{"formula": "InGa3O6", "sg": "P-1", "case": "electrons", "xc": "r2SCAN + spin-orbit coupling", "peak thermoelectric power factor per relaxation time at room temperature [×10¹⁰ W/(m K² s)]": 2.0, "peak thermoelectric power factor per relaxation time at 600 K [×10¹⁰ W/(m K² s)]": 5.7, "peak thermoelectric power factor per relaxation time at 900 K [×10¹⁰ W/(m K² s)]": 10}
{"formula": "La2Ti3O9", "sg": "P-1", "case": "electrons", "xc": "HSE06 + spin-orbit coupling", "peak thermoelectric power factor per relaxation time at room temperature [×10¹⁰ W/(m K² s)]": 10, "peak thermoelectric power factor per relaxation time at 600 K [×10¹⁰ W/(m K² s)]": 15, "peak thermoelectric power factor per relaxation time at 900 K [×10¹⁰ W/(m K² s)]": 17}
{"formula": "Mg₃WO₆ (magnesium tungsten oxide)", "sg": "P2₁/c", "case": "free carriers (electrons)", "xc": "r2SCAN + spin-orbit coupling", "peak thermoelectric power factor per relaxation time at room temperature [×10¹⁰ W/(m K² s)]": 11, "peak thermoelectric power factor per relaxation time at 600 K [×10¹⁰ W/(m K² s)]": 17, "peak thermoelectric power factor per relaxation time at 900 K [×10¹⁰ W/(m K² s)]": 17}
{"formula": "Sr₃P₁₄ (strontium phosphide)", "sg": "P2₁/c", "case": "free carriers (electrons)", "xc": "r2SCAN + spin-orbit coupling", "peak thermoelectric power factor per relaxation time at room temperature [×10¹⁰ W/(m K² s)]": 20, "peak thermoelectric power factor per relaxation time at 600 K [×10¹⁰ W/(m K² s)]": 33, "peak thermoelectric power factor per relaxation time at 900 K [×10¹⁰ W/(m K² s)]": 39}
{"formula": "Pd(NO3)2", "sg": "P21/c", "case": "holes", "xc": "r2SCAN + spin-orbit coupling", "peak thermoelectric power factor per relaxation time at room temperature [×10¹⁰ W/(m K² s)]": 14, "peak thermoelectric power factor per relaxation time at 600 K [×10¹⁰ W/(m K² s)]": 21, "peak thermoelectric power factor per relaxation time at 900 K [×10¹⁰ W/(m K² s)]": 22}
{"formula": "pyrite-type silicon diphosphide", "case": "free carriers (electrons)", "xc": "r2SCAN + spin-orbit coupling", "remark": "The undoped crystal's own electrons and holes change the coefficient by 10 μV/K or more up to 10²¹ per cm³ at 300 K, up to 10²¹ at 600 K and up to 10²¹ at 900 K, and the second set's often at heavier doping and lower temperature too. Those values, of which some even have their sign reversed, hang on the overlap, and on giving electrons and holes the same relaxation time. r2SCAN can close a real gap. HSE06 gives these bands no gap", "peak thermoelectric power factor per relaxation time at 600 K [×10¹⁰ W/(m K² s)]": 0.22, "peak thermoelectric power factor per relaxation time at 900 K [×10¹⁰ W/(m K² s)]": 1.4}
{"formula": "Zn2InTaN4", "sg": "Pmn21", "case": "electrons", "xc": "HSE06 + spin-orbit coupling", "peak thermoelectric power factor per relaxation time at room temperature [×10¹⁰ W/(m K² s)]": 3.1, "peak thermoelectric power factor per relaxation time at 600 K [×10¹⁰ W/(m K² s)]": 8.7, "peak thermoelectric power factor per relaxation time at 900 K [×10¹⁰ W/(m K² s)]": 16}
{"formula": "PdTeI2", "sg": "P-1", "case": "electrons", "xc": "r2SCAN + spin-orbit coupling", "remark": "The undoped crystal's own electrons and holes change the coefficient by 10 μV/K or more up to 10¹⁸ per cm³ at 300 K, up to 10¹⁹ at 600 K and up to 10²⁰ at 900 K, and the second set's often at heavier doping and lower temperature too. Those values hang on the gap, and on giving electrons and holes the same relaxation time. r2SCAN usually makes a gap too narrow. HSE06 gives these bands a gap of 0.49 eV", "peak thermoelectric power factor per relaxation time at room temperature [×10¹⁰ W/(m K² s)]": 10, "peak thermoelectric power factor per relaxation time at 600 K [×10¹⁰ W/(m K² s)]": 27, "peak thermoelectric power factor per relaxation time at 900 K [×10¹⁰ W/(m K² s)]": 42}
{"formula": "NASICON-type KSn₂(PO₄)₃", "case": "holes", "xc": "r2SCAN + spin-orbit coupling", "remark": "The holes are so heavy that they may hop rather than move in bands, which the calculation assumes", "peak thermoelectric power factor per relaxation time at room temperature [×10¹⁰ W/(m K² s)]": 4.0, "peak thermoelectric power factor per relaxation time at 600 K [×10¹⁰ W/(m K² s)]": 4.1, "peak thermoelectric power factor per relaxation time at 900 K [×10¹⁰ W/(m K² s)]": 4.6}
{"formula": "Sb₂Te₃ (antimony telluride)", "sg": "P3̄m1", "case": "holes", "xc": "HSE06 + spin-orbit coupling", "(PF/τ)_max (300 K, abs(S) ≥ 100 μV/K) [×10¹⁰ W/(m K² s)]": 10, "(PF/τ)_max (600 K, abs(S) ≥ 100 μV/K) [×10¹⁰ W/(m K² s)]": 35}
{"formula": "Ca3C3Se", "sg": "P-6m2", "case": "electrons", "xc": "HSE06 + spin-orbit coupling", "peak thermoelectric power factor per relaxation time at room temperature [×10¹⁰ W/(m K² s)]": 26, "peak thermoelectric power factor per relaxation time at 600 K [×10¹⁰ W/(m K² s)]": 50, "peak thermoelectric power factor per relaxation time at 900 K [×10¹⁰ W/(m K² s)]": 65}
{"formula": "InSbS₄", "sg": "P2/m", "case": "free carriers (electrons)", "xc": "r2SCAN + spin-orbit coupling", "remark": "The undoped crystal's own electrons and holes change the coefficient by 10 μV/K or more up to 10¹⁸ per cm³ at 600 K and up to 10¹⁹ at 900 K, and the second set's often at heavier doping and lower temperature too. Those values hang on the gap, and on giving electrons and holes the same relaxation time. r2SCAN usually makes a gap too narrow. HSE06 gives these bands a gap of 1.13 eV", "peak thermoelectric power factor per relaxation time at room temperature [×10¹⁰ W/(m K² s)]": 5.7, "peak thermoelectric power factor per relaxation time at 600 K [×10¹⁰ W/(m K² s)]": 15, "peak thermoelectric power factor per relaxation time at 900 K [×10¹⁰ W/(m K² s)]": 30}
{"formula": "SrLu2O4", "sg": "Pnma", "case": "electrons", "xc": "r2SCAN + spin-orbit coupling", "peak thermoelectric power factor per relaxation time at room temperature [×10¹⁰ W/(m K² s)]": 3.9, "peak thermoelectric power factor per relaxation time at 600 K [×10¹⁰ W/(m K² s)]": 11, "peak thermoelectric power factor per relaxation time at 900 K [×10¹⁰ W/(m K² s)]": 19}
{"formula": "SrPS4", "sg": "P-1", "case": "electrons", "xc": "HSE06 + spin-orbit coupling", "peak thermoelectric power factor per relaxation time at room temperature [×10¹⁰ W/(m K² s)]": 14, "peak thermoelectric power factor per relaxation time at 600 K [×10¹⁰ W/(m K² s)]": 19, "peak thermoelectric power factor per relaxation time at 900 K [×10¹⁰ W/(m K² s)]": 20}
{"formula": "HfSnO₄ (hafnium tin oxide)", "sg": "Cmmm", "case": "holes", "xc": "r2SCAN + spin-orbit coupling", "peak thermoelectric power factor per relaxation time at room temperature [×10¹⁰ W/(m K² s)]": 5.4, "peak thermoelectric power factor per relaxation time at 600 K [×10¹⁰ W/(m K² s)]": 15, "peak thermoelectric power factor per relaxation time at 900 K [×10¹⁰ W/(m K² s)]": 29}
{"formula": "Ba₂CdUO₆ (barium cadmium uranium oxide)", "sg": "Fm3̄m", "case": "free carriers (electrons)", "xc": "r2SCAN + spin-orbit coupling", "remark": "The undoped crystal's own electrons and holes change the coefficient by 10 μV/K or more up to 10¹⁹ per cm³ at 900 K, and the second set's often at heavier doping and lower temperature too. Those values, of which some even have their sign reversed, hang on the gap, and on giving electrons and holes the same relaxation time. r2SCAN usually makes a gap too narrow. HSE06 gives these bands a gap of 3.32 eV; The electrons are so heavy that they may hop rather than move in bands, which the calculation assumes", "peak thermoelectric power factor per relaxation time at room temperature [×10¹⁰ W/(m K² s)]": 0.15, "peak thermoelectric power factor per relaxation time at 600 K [×10¹⁰ W/(m K² s)]": 0.076, "peak thermoelectric power factor per relaxation time at 900 K [×10¹⁰ W/(m K² s)]": 0.051}
{"formula": "WO2F2", "sg": "Pmc21", "case": "holes", "xc": "HSE06 + spin-orbit coupling", "peak thermoelectric power factor per relaxation time at room temperature [×10¹⁰ W/(m K² s)]": 9.6, "peak thermoelectric power factor per relaxation time at 600 K [×10¹⁰ W/(m K² s)]": 19, "peak thermoelectric power factor per relaxation time at 900 K [×10¹⁰ W/(m K² s)]": 27}
{"formula": "SrMgP₂O₇ (strontium magnesium pyrophosphate)", "sg": "P2₁/c", "case": "free carriers (electrons)", "xc": "r2SCAN + spin-orbit coupling", "peak thermoelectric power factor per relaxation time at room temperature [×10¹⁰ W/(m K² s)]": 2.9, "peak thermoelectric power factor per relaxation time at 600 K [×10¹⁰ W/(m K² s)]": 8.1, "peak thermoelectric power factor per relaxation time at 900 K [×10¹⁰ W/(m K² s)]": 14}
{"formula": "double perovskite barium magnesium tungstate", "sg": "Fm3̄m", "case": "holes", "xc": "r2SCAN + spin-orbit coupling", "peak thermoelectric power factor per relaxation time at room temperature [×10¹⁰ W/(m K² s)]": 36, "peak thermoelectric power factor per relaxation time at 600 K [×10¹⁰ W/(m K² s)]": 62, "peak thermoelectric power factor per relaxation time at 900 K [×10¹⁰ W/(m K² s)]": 72}
{"formula": "CdAlSbS", "sg": "R3m", "case": "free carriers (electrons)", "xc": "HSE06 + spin-orbit coupling", "peak thermoelectric power factor per relaxation time at room temperature [×10¹⁰ W/(m K² s)]": 1.7, "peak thermoelectric power factor per relaxation time at 600 K [×10¹⁰ W/(m K² s)]": 4.8, "peak thermoelectric power factor per relaxation time at 900 K [×10¹⁰ W/(m K² s)]": 8.6}
{"formula": "Sc₄C₃ (scandium carbide)", "sg": "I4̄3d", "case": "holes", "xc": "HSE06 + spin-orbit coupling", "peak thermoelectric power factor per relaxation time at room temperature [×10¹⁰ W/(m K² s)]": 7.0, "peak thermoelectric power factor per relaxation time at 600 K [×10¹⁰ W/(m K² s)]": 18, "peak thermoelectric power factor per relaxation time at 900 K [×10¹⁰ W/(m K² s)]": 32}
{"formula": "Ca3SiO", "sg": "Pm-3m", "case": "holes", "xc": "HSE06 + spin-orbit coupling", "peak thermoelectric power factor per relaxation time at room temperature [×10¹⁰ W/(m K² s)]": 7.8, "peak thermoelectric power factor per relaxation time at 600 K [×10¹⁰ W/(m K² s)]": 23, "peak thermoelectric power factor per relaxation time at 900 K [×10¹⁰ W/(m K² s)]": 41}
{"formula": "ZnC₄N₆ (zinc dicyanamide)", "sg": "Pnma", "case": "free carriers (electrons)", "xc": "r2SCAN + spin-orbit coupling", "peak thermoelectric power factor per relaxation time at room temperature [×10¹⁰ W/(m K² s)]": 12, "peak thermoelectric power factor per relaxation time at 600 K [×10¹⁰ W/(m K² s)]": 23, "peak thermoelectric power factor per relaxation time at 900 K [×10¹⁰ W/(m K² s)]": 28}
{"formula": "NaCaSiO₃(OH)", "sg": "P2₁", "case": "holes", "xc": "HSE06 + spin-orbit coupling", "remark": "The holes are so heavy that they may hop rather than move in bands, which the calculation assumes", "peak thermoelectric power factor per relaxation time at room temperature [×10¹⁰ W/(m K² s)]": 14, "peak thermoelectric power factor per relaxation time at 600 K [×10¹⁰ W/(m K² s)]": 18, "peak thermoelectric power factor per relaxation time at 900 K [×10¹⁰ W/(m K² s)]": 17}
{"formula": "Y2MgSe4", "sg": "Fd-3m", "case": "holes", "xc": "HSE06 + spin-orbit coupling", "peak thermoelectric power factor per relaxation time at room temperature [×10¹⁰ W/(m K² s)]": 6.9, "peak thermoelectric power factor per relaxation time at 600 K [×10¹⁰ W/(m K² s)]": 18, "peak thermoelectric power factor per relaxation time at 900 K [×10¹⁰ W/(m K² s)]": 28}
{"formula": "Sc(NH₃)Cl₃", "sg": "P1̄", "case": "free carriers (electrons)", "xc": "r2SCAN + spin-orbit coupling", "remark": "The electrons are so heavy that they may hop rather than move in bands, which the calculation assumes", "peak thermoelectric power factor per relaxation time at room temperature [×10¹⁰ W/(m K² s)]": 5.7, "peak thermoelectric power factor per relaxation time at 600 K [×10¹⁰ W/(m K² s)]": 5.5, "peak thermoelectric power factor per relaxation time at 900 K [×10¹⁰ W/(m K² s)]": 5.5}
{"formula": "Al3BC", "sg": "P63/mmc", "case": "electrons", "xc": "HSE06 + spin-orbit coupling", "(PF/τ)_max (600 K, abs(S) ≥ 100 μV/K) [×10¹⁰ W/(m K² s)]": 25, "(PF/τ)_max (900 K, abs(S) ≥ 100 μV/K) [×10¹⁰ W/(m K² s)]": 56}
{"formula": "Ga2Ti2O7", "sg": "P21/c", "case": "electrons", "xc": "HSE06 + spin-orbit coupling", "peak thermoelectric power factor per relaxation time at room temperature [×10¹⁰ W/(m K² s)]": 13, "peak thermoelectric power factor per relaxation time at 600 K [×10¹⁰ W/(m K² s)]": 18, "peak thermoelectric power factor per relaxation time at 900 K [×10¹⁰ W/(m K² s)]": 17}
{"formula": "Ca2HfS4", "sg": "Cmmm", "case": "electrons", "xc": "HSE06 + spin-orbit coupling", "peak thermoelectric power factor per relaxation time at room temperature [×10¹⁰ W/(m K² s)]": 8.8, "peak thermoelectric power factor per relaxation time at 600 K [×10¹⁰ W/(m K² s)]": 28, "peak thermoelectric power factor per relaxation time at 900 K [×10¹⁰ W/(m K² s)]": 47}
{"formula": "RbH5P2O8", "sg": "C2/c", "case": "electrons", "xc": "HSE06 + spin-orbit coupling", "peak thermoelectric power factor per relaxation time at room temperature [×10¹⁰ W/(m K² s)]": 3.0, "peak thermoelectric power factor per relaxation time at 600 K [×10¹⁰ W/(m K² s)]": 8.4, "peak thermoelectric power factor per relaxation time at 900 K [×10¹⁰ W/(m K² s)]": 15}
{"formula": "Cu2CdGeTe2Se2", "sg": "C2", "case": "holes", "xc": "HSE06 + spin-orbit coupling", "(PF/τ)_max (300 K, abs(S) ≥ 100 μV/K) [×10¹⁰ W/(m K² s)]": 4.5, "(PF/τ)_max (600 K, abs(S) ≥ 100 μV/K) [×10¹⁰ W/(m K² s)]": 20}